Ca1 Mg1 Sn1 in Pnma, orthorhombic, p-type carriers | HSE06+SOC | thermoelectric power (TEP) at 900 K with doping of 1e+18 per cubic centimetre -44 uV/K | thermoelectric power (TEP) at 900 K with doping of 1e+19 per cubic centimetre -38 uV/K | thermoelectric power (TEP) at 900 K with doping of 1e+20 per cubic centimetre 19 uV/K | thermoelectric power (TEP) at 900 K with doping of 1e+21 per cubic centimetre 66 uV/K